monoclinic SnGeO$_{4}$ [P2$_{1}$/c]; r2SCAN; mean Sn-site bond distance (CN = 6) 2.051 angstrom